Computed values

CoAgSn6 in R-3, No. 148 / HSE / density of states N(E) averaged over approximately E_F ± 0.2 eV: 0.359 states/eV per atom
Y2CoNi4Si3 in P-4m2, No. 115, pressurized to 2 GPa / DFT-LDA / density of states N(E) averaged over approximately E_F ± 0.2 eV: 0.861 states/eV per atom / spin polarisation of the electronic states near the Fermi level: -20.64 % / largest single-site spin moment (m_max): 1.256 Bohr magnetons
LaIr2Zn2 in I4/mmm, No. 139 / LDA (VWN) / density of states N(E) averaged over approximately E_F ± 0.2 eV: 0.441 states/eV per atom
YCuZn5 in P4/mmm, No. 123 / HSE / density of states N(E) averaged over approximately E_F ± 0.2 eV: 0.492 states/eV per atom
Sc2Zr2N3 in C2/m, (001) surface, 16.3 Å film / HISS+SOC / density of states N(E) averaged over approximately E_F ± 0.2 eV: 0.314 states/eV per atom
Co2Pd2GeSi in P4mm, No. 99 / HSE / density of states N(E) averaged over approximately E_F ± 0.2 eV: 0.367 states/eV per atom / spin polarisation of the electronic states near the Fermi level: -0.94 % / largest single-site spin moment (m_max): 2.215 Bohr magnetons
TaPt2Ni in I4/mmm / GGA-PBEsol / density of states N(E) averaged over approximately E_F ± 0.2 eV: 0.415 states/eV per atom / ⟨v_F⟩: 4.902 10⁵ m/s / Voigt–Reuss–Hill shear modulus: 125.8 GPa / VRH Young's modulus: 328.4 GPa / C11: 384.9 GPa / C12: 236.8 GPa
TmAuGe in P63mc / SCAN+rVV10 / density of states N(E) averaged over approximately E_F ± 0.2 eV: 1.756 states/eV per atom / spin polarisation of the electronic states near the Fermi level: -89.25 % / largest single-site spin moment (m_max): 1.692 Bohr magnetons
CrMo2C2 in R-3m / GGA-PBEsol / density of states N(E) averaged over approximately E_F ± 0.2 eV: 0.857 states/eV per atom / spin polarisation of the electronic states near the Fermi level: 30.56 % / Voigt–Reuss–Hill shear modulus: 109.8 GPa / VRH Young's modulus: 291.9 GPa / C11: 432.4 GPa / C12: 163.7 GPa
PdNi7 in R-3m, (11-20) surface, 5.0 Å film / GGA-PBEsol / density of states N(E) averaged over approximately E_F ± 0.2 eV: 1.983 states/eV per atom / spin polarisation of the electronic states near the Fermi level: -82.65 % / largest single-site spin moment (m_max): 0.852 Bohr magnetons
MAX-phase Ti2GaN, under uniaxial strain of +1.5% in the [0001] direction / r²SCAN / density of states N(E) averaged over approximately E_F ± 0.2 eV: 0.401 states/eV per atom / E_strained − E_unstrained: 2.256 meV atom⁻¹ / uniaxial normal stress (compression negative): 3.752 GPa
Au2SbTe in P-6m2 / WC / density of states N(E) averaged over approximately E_F ± 0.2 eV: 0.431 states/eV per atom
CaIrPtO6 in P312 / optB88-vdW / density of states N(E) averaged over approximately E_F ± 0.2 eV: 0.265 states/eV per atom / spin polarisation of the electronic states near the Fermi level: -7.48 % / largest single-site spin moment (m_max): 1.252 Bohr magnetons
Zr4AuCu in Cmmm, No. 65 / AM05 / density of states N(E) averaged over approximately E_F ± 0.2 eV: 0.657 states/eV per atom
Ti3Co2Cu3 in P-62m, No. 189 / r²SCAN / density of states N(E) averaged over approximately E_F ± 0.2 eV: 0.564 states/eV per atom
TaW2S4Se2 in P3m1, No. 156 / HSE06+D3(BJ) / density of states N(E) averaged over approximately E_F ± 0.2 eV: 0.174 states/eV per atom
Hf2RhNiCu2Al2 in P-4m2 / GGA-PBEsol / density of states N(E) averaged over approximately E_F ± 0.2 eV: 0.565 states/eV per atom / Voigt–Reuss–Hill shear modulus: 30.79 GPa / VRH Young's modulus: 87.02 GPa / C11: 239.2 GPa / C12: 112.7 GPa / C13: 148.1 GPa
SrCu2Sn2 in C2/m, No. 12 / HSE / density of states N(E) averaged over approximately E_F ± 0.2 eV: 0.312 states/eV per atom
Ag7Ga3 in C2/m / r²SCAN / density of states N(E) averaged over approximately E_F ± 0.2 eV: 0.263 states/eV per atom
Mg2PtGaO6 in R3, No. 146 / r²SCAN / density of states N(E) averaged over approximately E_F ± 0.2 eV: 0.506 states/eV per atom
PtAl7 in P2/m, No. 10 / r²SCAN / density of states N(E) averaged over approximately E_F ± 0.2 eV: 0.344 states/eV per atom
A15 V3Ga in Pm-3n, No. 223, biaxially strained by -1.5% in the (001) plane / HSE / density of states N(E) averaged over approximately E_F ± 0.2 eV: 0.742 states/eV per atom / E_strained − E_unstrained: -9.143 meV atom⁻¹ / mean in-plane normal stress in the tension-positive convention: 1.622 GPa
CaGe in Cmcm, +3% biaxial strain in the (001) plane, other dimensions held / r²SCAN / density of states N(E) averaged over approximately E_F ± 0.2 eV: 0.376 states/eV per atom / E_strained − E_unstrained: 16.00 meV atom⁻¹ / mean in-plane normal stress in the tension-positive convention: 3.233 GPa
HfMoTi2N4 in Pmm2, No. 25 / r2SCAN+D3(BJ)+SOC / density of states N(E) averaged over approximately E_F ± 0.2 eV: 0.470 states/eV per atom